Compound, Space group, Theory, Result
trigonal Ir3ZrY2, P-3m1, r2SCAN, minimum Y–Ir interatomic distance 2.83 Å; minimum Zr–Ir interatomic distance 2.87 Å
Ca6AgIn2, P-3m1, r2SCAN, minimum Ca–Ag interatomic distance 2.93 Å; minimum Ca–In interatomic distance 3.22 Å